Calculated properties

Within r2SCAN+rVV10, Sr6Sn2NSe (Fm-3m) is found to have an energy above the hull (EAH) of 91 meV per atom, a cohesive energy of 3.66 eV atom⁻¹, a density of states at the Fermi level of 0.62 per eV per atom, a γ_bare of 14.5 mJ/(mol K²), a mass density of 4.34 g/cc and a DFT+SOC formation energy of -1.051 eV atom⁻¹.

Within r²SCAN, MgPd4Zn2Sn (P4/mmm, tetragonal) is found to have an energy above the hull (EAH) of 59 meV per atom, a cohesive energy of 3.61 eV atom⁻¹, a density of states at the Fermi level of 0.34 per eV per atom, a γ_bare of 6.32 mJ/(mol K²), a mass density of 9.46 g/cc and a DFT+SOC formation energy of -0.567 eV atom⁻¹.

CeSnOS2 (P4/nmm, tetragonal) was studied in r²SCAN, where its energy above the hull (EAH) equals 10 meV per atom, its cohesive energy equals 5.16 eV atom⁻¹, its density of states at the Fermi level equals 0.90 per eV per atom, its γ_bare equals 10.65 mJ/(mol K²), its mass density equals 5.46 g/cc and its DFT+SOC formation energy equals -1.961 eV atom⁻¹.

Within r²SCAN, Sc6AsSe3S2 (C2/m) is found to have an energy above the hull (EAH) of 32 meV per atom, a cohesive energy of 5.28 eV atom⁻¹, a density of states at the Fermi level of 0.47 per eV per atom, a γ_bare of 13.2 mJ/(mol K²) and a mass density of 4.58 g/cc.

Ti3Zn (Pm-3m, cubic) was studied in r²SCAN, where its energy above the hull (EAH) equals 22 meV per atom, its cohesive energy equals 3.99 eV atom⁻¹, its density of states at the Fermi level equals 0.91 per eV per atom, its γ_bare equals 8.64 mJ/(mol K²) and its mass density equals 5.38 g/cc.

MgPt2Al9 (I4_1/amd, tetragonal) was studied in r²SCAN, where its energy above the hull (EAH) equals 114 meV per atom, its cohesive energy equals 4.18 eV atom⁻¹, its density of states at the Fermi level equals 0.24 per eV per atom, its γ_bare equals 6.8 mJ/(mol K²), its mass density equals 5.46 g/cc and its DFT+SOC formation energy equals -0.392 eV atom⁻¹.

Y6RuS4 (Cmcm) was studied in r²SCAN, where its energy above the hull (EAH) equals 0.0 meV per atom, its cohesive energy equals 5.63 eV atom⁻¹, its density of states at the Fermi level equals 0.41 per eV per atom, its γ_bare equals 10.7 mJ/(mol K²) and its mass density equals 5.07 g/cc.

Within r²SCAN, Sc2Fe2Si2C (C2/m, monoclinic) is found to have an energy above the hull (EAH) of 0.0 meV per atom, a cohesive energy of 5.49 eV atom⁻¹, a density of states at the Fermi level of 0.36 per eV per atom, a γ_bare of 5.88 mJ/(mol K²) and a mass density of 4.71 g/cc.

Within r²SCAN, MnZnB (Cmcm) is found to have an energy above the hull (EAH) of 93 meV per atom, a cohesive energy of 3.85 eV atom⁻¹, a density of states at the Fermi level of 0.35 per eV per atom, a γ_bare of 2.46 mJ/(mol K²) and a mass density of 6.86 g/cc.

ordered CaHg0.75Cd0.25 (R-3m, rhombohedral) was studied in r²SCAN, where its energy above the hull (EAH) equals 1 meV per atom, its cohesive energy equals 1.90 eV atom⁻¹, its density of states at the Fermi level equals 0.58 per eV per atom, its γ_bare equals 2.72 mJ/(mol K²), its mass density equals 6.78 g/cc and its DFT+SOC formation energy equals -0.598 eV atom⁻¹.

Within r²SCAN, ScCrB4 (Pbam, orthorhombic) is found to have an energy above the hull (EAH) of 0.0 meV per atom, a cohesive energy of 6.12 eV atom⁻¹, a density of states at the Fermi level of 0.04 per eV per atom, a γ_bare of 0.60 mJ/(mol K²) and a mass density of 4.32 g/cc.

Within r²SCAN, K4Au8Ga (C2/m) is found to have an energy above the hull (EAH) of 0.0 meV per atom, a cohesive energy of 2.97 eV atom⁻¹, a density of states at the Fermi level of 0.23 per eV per atom, a γ_bare of 7.0 mJ/(mol K²), a mass density of 9.15 g/cc and a DFT+SOC formation energy of -0.373 eV atom⁻¹.